Q: What does HSE06 give for InSiSe3 [No. 162]?
A: The calculated monolayer bandgap E_g is 2.35 eV.

Task: estimate the HSE06 result for YOI [No. 129].
Answer: calculated monolayer bandgap E_g 4.56 eV